Q: What does DFT-r2SCAN give for SrAu2In3 [C2/m]?
A: The energy above hull is 22 meV/atom, the cohesive energy is 3.19 eV/atom, the states at Fermi level is 0.36 per eV per atom, the unenhanced Sommerfeld coefficient is 5.04 mJ/(mol K²), the density is 9.26 g/cm³ and the formation energy with spin-orbit coupling is -0.556 eV/atom.

Task: estimate the DFT-r2SCAN result for Y3Mg3PdSi2 [P-62m].
Answer: energy above hull 0.0 meV/atom, cohesive energy 4.16 eV/atom, states at Fermi level 0.32 per eV per atom, unenhanced Sommerfeld coefficient 6.75 mJ/(mol K²) and density 4.31 g/cm³